DFT results

Within r2SCAN+rVV10, BiAuS2 [R-3m, no. 166] is found to have a bulk modulus divided by modulus of rigidity of 7.78, a speed of longitudinal sound waves of 3.03 km/s, a transverse acoustic velocity of 1.00 km/s, an average elastic wave velocity v_m of 1.14 km/s, a Debye temperature T_D of 112 K and a minimum phonon thermal conductivity of 0.30 W m⁻¹ K⁻¹.
Within r²SCAN, Ba4CaSn3O12 [Im-3m, no. 229] (remark: metallic, and in good metals electrons carry most of the heat) is found to have a bulk modulus divided by modulus of rigidity of 1.96, a speed of longitudinal sound waves of 5.73 km/s, a transverse acoustic velocity of 3.16 km/s, an average elastic wave velocity v_m of 3.52 km/s, a Debye temperature T_D of 425 K and a minimum phonon thermal conductivity of 1.1 W m⁻¹ K⁻¹.
Within r²SCAN, Y3IrPtAgIn3 [P-6, no. 174] (remark: metallic, and in good metals electrons carry most of the heat) is found to have a bulk modulus divided by modulus of rigidity of 2.44, a speed of longitudinal sound waves of 4.06 km/s, a transverse acoustic velocity of 2.09 km/s, an average elastic wave velocity v_m of 2.34 km/s, a Debye temperature T_D of 249 K and a minimum phonon thermal conductivity of 0.59 W m⁻¹ K⁻¹.
La8PtIn2 [C2/m] was studied in r²SCAN (remark: metallic, and in good metals electrons carry most of the heat), where its bulk modulus divided by modulus of rigidity equals 2.74, its speed of longitudinal sound waves equals 2.96 km/s, its transverse acoustic velocity equals 1.47 km/s, its average elastic wave velocity v_m equals 1.65 km/s, its Debye temperature T_D equals 154 K and its minimum phonon thermal conductivity equals 0.33 W m⁻¹ K⁻¹.
CsTb2Ag3Se5 [Cmcm, no. 63] was studied in r2SCAN+rVV10, where its bulk modulus divided by modulus of rigidity equals 2.10, its speed of longitudinal sound waves equals 3.44 km/s, its transverse acoustic velocity equals 1.86 km/s, its average elastic wave velocity v_m equals 2.07 km/s, its Debye temperature T_D equals 208 K and its minimum phonon thermal conductivity equals 0.45 W m⁻¹ K⁻¹.
Within r2SCAN+rVV10, C6H4BF3N2Se [P-1] is found to have a bulk modulus divided by modulus of rigidity of 2.01, a speed of longitudinal sound waves of 3.35 km/s, a transverse acoustic velocity of 1.83 km/s, an average elastic wave velocity v_m of 2.04 km/s, a Debye temperature T_D of 271 K and a minimum phonon thermal conductivity of 0.78 W m⁻¹ K⁻¹.
Within r²SCAN, TiMnCu4Al2 [P4/mmm, no. 123] (remark: metallic, and in good metals electrons carry most of the heat) is found to have a bulk modulus divided by modulus of rigidity of 2.31, a speed of longitudinal sound waves of 5.80 km/s, a transverse acoustic velocity of 3.04 km/s, an average elastic wave velocity v_m of 3.40 km/s, a Debye temperature T_D of 428 K and a minimum phonon thermal conductivity of 1.2 W m⁻¹ K⁻¹.
Within r²SCAN, BaIr2Al3 [Cmcm, no. 63] (remark: metallic, and in good metals electrons carry most of the heat) is found to have a bulk modulus divided by modulus of rigidity of 2.11, a speed of longitudinal sound waves of 4.64 km/s, a transverse acoustic velocity of 2.50 km/s, an average elastic wave velocity v_m of 2.79 km/s, a Debye temperature T_D of 308 K and a minimum phonon thermal conductivity of 0.73 W m⁻¹ K⁻¹.